UCo2Zn20 [Fd-3m, No. 227]
functional: r²SCAN
D(EF) with spin-orbit interaction: 0.34 per eV per atom